{"formula": "P3121 GeO2(10-11) on I4/mmm Ca4Bi2O(001)", "xc": "r2SCAN+rVV10", "shortest interatomic distance across the interface [Å]": 2.17, "interface dipole (ID) [eV]": 1.44}
{"formula": "Mg2 Pd3 Sc3(104) slab", "sg": "No. 123", "xc": "r²SCAN", "surface energy [J/m^2]": 1.18}
{"formula": "Cu2 Mg1 S1 Si1 Te3(001) slab", "sg": "No. 8", "case": "terminated by half a layer of Cu, with 2 Te beneath, from the bulk band edges", "xc": "r2SCAN+rVV10", "surface electron affinity (EA) [eV]": 3.54}
{"formula": "C1 O4 Pu1", "sg": "No. 194", "xc": "r²SCAN", "magnitude of the spin contribution to the plutonium magnetic moment in the presence of SOC [μB]": 3.29}
{"formula": "As2 Po3", "sg": "No. 166", "xc": "rev-vdW-DF2", "cell volume per atom [Å3/atom]": 30.2}
{"formula": "Ca1 Ga1 Ni2 Si1", "sg": "No. 107", "xc": "LAK", "average DOS within approximately ±0.2 eV of the Fermi level [states/eV per atom]": 0.642}
{"formula": "I-42d ZnSnSb2(110) on I-42d AgGaTe2(110)", "xc": "HSE", "remark": "not checked against measurements", "valence band offset of ZnSnSb2 with respect to AgGaTe2 [eV]": 0.58, "conduction band offset of ZnSnSb2 with respect to AgGaTe2 [eV]": -0.12}
{"formula": "C1 Hf1 N3 Ta3", "sg": "No. 221", "xc": "r²SCAN", "ΔE_f [eV/atom]": -1.15}
{"formula": "AlCrSe3", "sg": "Cmc21", "xc": "r2SCAN+rVV10 shifted to the HSE06 gap", "calculated energy difference ΔE (absorption onset minus band gap) [eV]": 0.45, "direct absorption onset at α = 10 μm⁻¹ [eV]": 2.08, "α_dir(589 nm) [per μm]": 11, "ideal solar cell efficiency η (thickness L = 0.5 μm, direct absorption) [%]": 19.9}
{"formula": "Ag2 Pd3", "sg": "No. 123", "case": "-1% (001) biaxial strain", "xc": "HSEsol", "calculated E_g [eV]": 0.00}
{"formula": "As1 Ge1 P1", "sg": "No. 4", "case": "300 K", "xc": "r2SCAN+rVV10", "median speed of the phonons responsible for heat conduction along the easiest heat-flow direction [km/s]": 2.1, "median phonon scattering time for heat-carrying modes in the direction of best heat conduction [ps]": 57}
{"formula": "MgRuSn4", "sg": "I4/mcm", "case": "neutral Sn vacancy, Sn-rich", "xc": "r²SCAN", "unrelaxed formation energy E_f [eV]": 1.62}
{"formula": "As2Se3", "sg": "C2/m", "case": "+1.5% uniaxial strain along [100]", "expt.": "unstrained As2Se3 (amorphous): optical gap 1.76 eV (300 K, liquid quenched)", "xc": "DFT-LDA", "calculated E_g [eV]": 0.49}
{"formula": "Ag2MnTi2S6", "sg": "P-31m", "xc": "r²SCAN", "electric field gradient V_zz at Ti [×10²¹ V/m²]": -0.43, "EFG asymmetry parameter η at the Ti site": 0.09, "Ti quadrupolar coupling magnitude [MHz]": 2.55, "Ti NQR frequency ν_NQR (highest line) [MHz]": 0.547, "electric field gradient V_zz at S [×10²¹ V/m²]": -2.92, "EFG asymmetry parameter η at the S site": 0.61}
{"formula": "H1 Mo4 N3(10-12) slab", "sg": "No. 194", "xc": "GGA-PBEsol", "surface energy [J/m^2]": 2.56}
{"formula": "Mg1 Pd6 Sb2", "sg": "No. 189", "xc": "r²SCAN", "Pd 4d partial density of states at the Fermi level per eV per Pd atom": 0.22, "Sb 5s partial density of states at the Fermi level per eV per Sb atom": 0.095, "Sb 5p partial density of states at the Fermi level per eV per Sb atom": 0.33}
{"formula": "As2 Ca1 Ce1 Pt2", "sg": "No. 164", "xc": "r²SCAN", "density of electronic states at ε_F [per eV per atom]": 0.74}
{"formula": "Al3 Cu12 Ti1", "sg": "No. 42", "xc": "EAM (force field)", "remark": "doubtful: it relaxed to a cell whose proportions differ from the given one's by over 8%", "polycrystalline shear wave velocity [km/s]": 1.986, "elastic Debye temperature θ_D [K]": 281.1}
{"formula": "PdInSb", "sg": "P3m1", "xc": "GGA-PBEsol", "lowest q = 0 optical phonon frequency ν_opt (minus sign if imaginary) [cm⁻¹]": 82.84}
{"formula": "C4 N3 Zr8", "sg": "No. 212", "xc": "r2SCAN+rVV10", "bulk modulus B_0 [GPa]": 218}
{"formula": "Gd2 Ge1 I2", "sg": "No. 164", "xc": "r2SCAN+rVV10", "one-dimensional r.m.s. amplitude of vibration of gadolinium atoms at 298 K [Å]": 0.094, "one-dimensional r.m.s. amplitude of vibration of germanium atoms at 298 K [Å]": 0.091, "one-dimensional r.m.s. amplitude of vibration of iodine atoms at 298 K [Å]": 0.114}
{"formula": "ordered Ge3Sb1.5As0.5", "sg": "No. 6", "case": "temperature: 300", "xc": "r2SCAN+rVV10", "κ_ph ∥ c (300 K, BTE, r2SCAN) [W/mK]": 2.33}
{"formula": "MgCd2Zn2Se5", "sg": "I-4m2", "xc": "GGA-PBEsol", "lowest q = 0 optical phonon frequency ν_opt (minus sign if imaginary) [cm⁻¹]": 35.12}
{"formula": "ordered YTa0.5Nb0.5Ge", "sg": "No. 115", "xc": "r²SCAN", "plasma energy ħω_p [eV]": 3.35, "rms electron group velocity at E_F [×10⁵ m/s]": 5.51, "ρ_0 × λ [×10⁻¹⁶ Ω m²]": 25.7, "minimum unscreened plasma frequency [eV]": 2.02, "plasma frequency along the direction where it is highest [eV]": 3.84, "electrical resistivity times electron mean free path (ρ·λ) for transport along the best axis [×10⁻¹⁶ Ω m²]": 20.2}
{"formula": "As1 Rh1 Se1", "sg": "No. 198", "xc": "r2SCAN + spin-orbit coupling", "remark": "The undoped crystal's own electrons and holes change the coefficient by 10 μV/K or more up to 10¹⁸ per cm³ at 900 K, and the second set's often at heavier doping and lower temperature too. Those values hang on the gap, and on giving electrons and holes the same relaxation time. r2SCAN usually makes a gap too narrow. HSE06 gives these bands a gap of 1.47 eV", "undoped electrical conductivity over relaxation time at 600 K [×10¹⁸ per Ω m s]": 0.00078, "undoped electrical conductivity over relaxation time at 900 K [×10¹⁸ per Ω m s]": 0.046}
{"formula": "As2 La4 Se1 Sn1", "sg": "No. 10", "xc": "r2SCAN+rVV10", "nearest-neighbour La–As distance [Å]": 3.07, "nearest-neighbour La–Se distance [Å]": 3.15, "nearest-neighbour La–Sn distance [Å]": 3.18}
{"formula": "Mg3 O6 W1(010) slab", "sg": "No. 14", "case": "10.6 Å thick layer", "xc": "rev-vdW-DF2", "surface ionization energy [eV]": 5.98}
{"formula": "Ir1 Sn2 Y1", "sg": "No. 63", "xc": "r²SCAN", "remark": "metallic, and in good metals electrons carry most of the heat", "bulk-to-shear modulus ratio": 2.91, "longitudinal elastic wave velocity (v_l) [km/s]": 3.97, "transverse sound velocity [km/s]": 1.93, "average speed of sound [km/s]": 2.17, "Debye temp. [K]": 231, "lower limit of lattice thermal conductivity [W/mK]": 0.56}
{"formula": "Cd6 Pt1 Rh2", "sg": "No. 164", "xc": "r²SCAN", "remark": "doubtful", "cell volume per atom [Å3/atom]": 17.9}
{"formula": "ordered PbGeS0.5Te1.5", "sg": "No. 160", "case": "+1.2% (0001) biaxial strain", "xc": "PET-OMat-S (machine-learned potential)", "lowest q = 0 optical phonon frequency ν_opt (minus sign if imaginary) [cm⁻¹]": 18.41}
{"formula": "Al3 Cs2 F12 Li1", "sg": "No. 166", "xc": "r²SCAN", "u_rms,∥c(F, 298 K) [Å]": 0.118, "square root of the mean-square displacement (MSD) of F along an axis normal to c at 298 K [Å]": 0.112}
{"formula": "CoRu2", "sg": "Cmcm", "xc": "r²SCAN", "elastic Debye temperature θ_D [K]": 554.7}